Simulation summary

formula & symmetry & system & functional & result \\
\hline
orthorhombic MgTa$_2$O$_6$ & Pbcn, #60 & Ta$_{Mg}$ center & HSE & transition level above valence band (+3/+2) 4.22 eV; transition level below conduction band (+3/+2) 1.54 eV; transition level above valence band (+2/+1) 4.91 eV; transition level below conduction band (+2/+1) 0.85 eV; transition level above valence band (+1/-2) 5.07 eV; transition level below conduction band (+1/-2) 0.69 eV \\
LaTa3O9 & C2/m & holes & r²SCAN + SOC & highest power factor over relaxation time (300 K) 16 ×10¹⁰ W/(m K² s); highest power factor over relaxation time (600 K) 22 ×10¹⁰ W/(m K² s); highest power factor over relaxation time (900 K) 28 ×10¹⁰ W/(m K² s) \\
monoclinic Ta$_2$Ir$_2$SnSi & Pm, #6 & - & r²SCAN & energy above hull 47 meV/atom; cohesive energy 7.05 eV/atom; density 13.34 g/cm³; formation energy with spin-orbit coupling -0.709 eV/atom \\
rhombohedral CuCoO$_3$ & R-3, #148 & at 300 K & r²SCAN+U & median free path (heat carriers) 120 nm; median speed (heat carriers) 4.1 km/s; median lifetime (heat carriers) 25 ps \\